Computed values

| compound | space group | functional | remark | result |
|---|---|---|---|---|
| MnPdTiZr | P4mm | DFT (PBEsol) | doubtful: it relaxed to a cell whose proportions differ from the given one's by over 8% | unit cell volume (Z = 1) 61.21 Å³ |
| rock-salt HNa | - | DFT (PBE) | - | volume of the unit cell 112.5 Å³; number of formula units Z 4; volume per atom 14.06 Å³ |
| cubic BiK₃ | Fm-3m | DFT-LDA | - | unit cell volume 580.9 Å³; number of atoms in the cell 16; volume per atom 36.30 Å³ |
| CuGaPd₂ | P4/mmm | r2SCAN meta-GGA | - | unit cell volume 54.99 Å³; number of formula units Z 1; volume per atom 13.75 Å³ |
| ordered ZrGe₀.₅Si₁.₅ | Pmmn | r2SCAN meta-GGA | - | volume of the unit cell 205.4 Å³; number of atoms in the cell 12 |
| Al₄InPSb₄ | I-4 | r2SCAN meta-GGA | - | unit cell volume 566.6 Å³; number of formula units Z 2 |
| GaMg₄Sn₅ | P4/mmm | r²SCAN+rVV10 | - | cell volume V (10 atoms) 231.2 Å³ |
| FeMnNi₂PdPt₃ | Amm2 | MACE-MPA-0 (machine-learned potential) | - | cell volume (16 atoms) 222.6 Å³ |
| GeO₂Zn | P3m1 | revPBE | - | volume of the conventional unit cell (12 atoms) 185.1 Å³ |
| BN | P63/mmc | r²SCAN+rVV10 | - | unit cell volume (Z = 2) 37.88 Å³; volume per atom 9.470 Å³ |
| F₆NaTa | Fm-3m | r2SCAN meta-GGA | - | unit cell volume 582.7 Å³; number of formula units Z 4; volume per atom 18.21 Å³ |
| AlN₄Sc₃ | Amm2 | HISS | - | unit cell volume 219.0 Å³; number of formula units Z 2; volume per atom 13.69 Å³ |
| As₃BGa₂ | P3m1 | SevenNet-0 (machine-learned potential) | - | unit cell volume (6 atoms) 119.5 Å³; volume per atom 19.92 Å³ |
| MoS₄ | I4/mcm | r²SCAN+rVV10 | - | volume of the conventional unit cell 427.8 Å³; number of formula units Z 4; volume per atom 21.39 Å³ |
| YGeO3 | P-1 | r2SCAN meta-GGA | - | unit cell volume 560.8 Å³; number of formula units Z 8 |
| Sc₃Tc₈Y | P3m1 | r2SCAN meta-GGA | - | cell volume V 206.0 Å³; number of formula units Z 1 |
| Ti4PdAl | P4/mmm | r2SCAN meta-GGA | - | unit cell volume 97.32 Å³; number of formula units Z 1 |
| MgHfN2 | I41/amd | r2SCAN meta-GGA | - | unit cell volume (Z = 4) 178.2 Å³ |
| In3GaSb4 | Cm | DFT (PBE) | - | conventional cell volume 557.2 Å³; number of formula units Z 2 |
| Sc2PbHfO6 | Pmn21 | DFT (PBE) | - | unit cell volume 255.0 Å³; number of atoms in the cell 20 |
| chalcopyrite CuInSe2 | I-42d | MACE-MPA-0 (machine-learned potential) | - | unit cell volume 406.9 Å³; number of formula units Z 4; volume per atom 25.43 Å³ |
| F₆MoV | Imma | r²SCAN+U | - | volume of the unit cell (32 atoms) 610.2 Å³; volume per atom 19.07 Å³ |
| CoCuO₂Rb | P2/c | r²SCAN+U | - | conventional cell volume 163.1 Å³; number of formula units Z 2; volume per atom 16.31 Å³ |
| Al₃AuSc₂ | P3m1 | DFT (PBEsol) | - | unit cell volume (6 atoms) 107.9 Å³ |